Computed values

Task: estimate the r2SCAN and r2SCAN+rVV10 result for MoO(P2O7) (space group C2/m).
Answer: electronic permittivity 3.80, ionic permittivity 7.88, refractive index 1.95, birefringence 0.331, reflectance below the gap 0.104 and electronic polarisability 15.2 Å³ per formula unit

Q: What does r2SCAN and HSE06 give for Cr3AlMn2S8 (space group #166)?
A: The electronic permittivity is 6.89, the ionic permittivity is 3.13, the refractive index is 2.62, the birefringence is 0.079, the reflectance below the gap is 0.201 and the electronic polarisability is 40.9 Å³ per formula unit.

Task: estimate the HSE06 result for half-Heusler BiNiDy.
Answer: electronic permittivity 17.7, refractive index 4.21, birefringence 0.000, reflectance below the gap 0.380 and electronic polarisability 13.4 Å³ per formula unit

Q: What does r2SCAN and r2SCAN+rVV10 give for CdTl4I6 (space group #128)?
A: The electronic permittivity is 6.11, the ionic permittivity is 15.2, the refractive index is 2.47, the birefringence is 0.009, the reflectance below the gap is 0.180 and the electronic polarisability is 60.5 Å³ per formula unit.

Task: estimate the r2SCAN+U and HSE06 result for CrInMgO4 (space group #91).
Answer: electronic permittivity 3.98, ionic permittivity 5.58, refractive index 1.99, birefringence 0.006, reflectance below the gap 0.110 and electronic polarisability 9.42 Å³ per formula unit

Task: estimate the HSE06 result for NiBaF5 (space group #19).
Answer: electronic permittivity 2.67, refractive index 1.63, birefringence 0.035, reflectance below the gap 0.058 and electronic polarisability 8.08 Å³ per formula unit

Q: What does r²SCAN give for Ge (space group #96)?
A: The electronic permittivity is 26.3, the ionic permittivity is 0.45, the refractive index is 5.12, the birefringence is 0.635, the reflectance below the gap is 0.453 and the electronic polarisability is 4.46 Å³ per formula unit.
In experiments on Ge (Fd-3m), the electronic permittivity is 16.2 (300 K) and the refractive index is 4 (rounded).

Q: What does HSE06 give for Cr2FeRbO8 (space group #62)?
A: The electronic permittivity is 3.82, the refractive index is 1.95, the birefringence is 0.136, the reflectance below the gap is 0.104 and the electronic polarisability is 20.3 Å³ per formula unit.

Task: estimate the HSE06 result for Sr4FeNbO8 (space group Cmmm).
Answer: electronic permittivity 4.09, refractive index 2.02, birefringence 0.003, reflectance below the gap 0.115 and electronic polarisability 24.0 Å³ per formula unit

Q: What does HSE06 give for Y3InO6 (space group Cmc21)?
A: The electronic permittivity is 3.89, the refractive index is 1.97, the birefringence is 0.081, the reflectance below the gap is 0.107 and the electronic polarisability is 16.1 Å³ per formula unit.

Q: What does HSE06 give for Sc2Se2S (space group C2/m)?
A: The electronic permittivity is 7.22, the refractive index is 2.69, the birefringence is 0.122, the reflectance below the gap is 0.209 and the electronic polarisability is 19.1 Å³ per formula unit.

Q: What does PBEsol+U, on the structure from r2SCAN+U give for FeTi6SbO16 (space group C2/m)?
A: The electronic permittivity is 7.30.

Q: What does r2SCAN+U and HSE06 give for TiCr2MnO6 (space group #146)?
A: The electronic permittivity is 5.29, the ionic permittivity is 9.70, the refractive index is 2.30, the birefringence is 0.042, the reflectance below the gap is 0.155 and the electronic polarisability is 14.4 Å³ per formula unit.

Task: estimate the r²SCAN result for CuBiO2 (space group #71).
Answer: electronic permittivity 6.50, ionic permittivity 17.2, refractive index 2.55, birefringence 0.337, reflectance below the gap 0.191 and electronic polarisability 10.2 Å³ per formula unit

Task: estimate the HSE06 result for KAuS2O8 (space group #15).
Answer: electronic permittivity 2.96, refractive index 1.72, birefringence 0.404, reflectance below the gap 0.070 and electronic polarisability 15.9 Å³ per formula unit

Task: estimate the HSE06 result for half-Heusler CoTiSb (space group #216).
Answer: electronic permittivity 17.0, refractive index 4.13, birefringence 0.000, reflectance below the gap 0.372 and electronic polarisability 10.1 Å³ per formula unit